Within r²SCAN, tungsten mononitride in Cm is found to have a Drude plasma frequency of 2.3 eV, a v_F,rms of 0.47 ×10⁶ m/s, a logarithmic average phonon frequency ω_log of 28 meV, a root-mean-square phonon energy ħω_2 weighted by electron–phonon coupling of 47 meV, a λ⟨(ħω)²⟩ of 320 meV² and an energy below which phonons contribute 50% of the EPC constant λ of 23 meV. Ca3PtAl3Ge2 in P-62m was studied in PBEsol+SOC, where its Drude plasma frequency equals 3.1 eV, its v_F,rms equals 0.50 ×10⁶ m/s, its density of states at the Fermi level for both spins equals 0.30 per eV per atom, its electron-phonon interaction constant λ_el-ph equals 0.26, its electron-phonon coupling parameter for transport equals 0.27 and its λ_tr-weighted median phonon energy equals 23 meV. the zirconium nickel arsenide Zr₂NiAs in P2₁/m was studied in r²SCAN, where its Drude plasma frequency equals 2.9 eV, its v_F,rms equals 0.32 ×10⁶ m/s, its density of states at the Fermi level for both spins equals 0.58 per eV per atom, its electron-phonon interaction constant λ_el-ph equals 0.35, its electron-phonon coupling parameter for transport equals 0.37 and its λ_tr-weighted median phonon energy equals 18 meV.